Calculated properties

β-Al2TiO5 (space group Cmcm) by r2SCAN -> compliances at 0 K (S11) 4.14 1/TPa, compliances at 0 K (S22) 3.48 1/TPa, compliances at 0 K (S33) 4.53 1/TPa, compliances at 0 K (S12) -1.24 1/TPa, compliances at 0 K (S13) -1.93 1/TPa, compliances at 0 K (S23) -0.31 1/TPa
Cr2MnO4 (space group Fd-3m), neutral manganese-site vacancy by r²SCAN+U -> change of the net moment by a vacancy 3 μB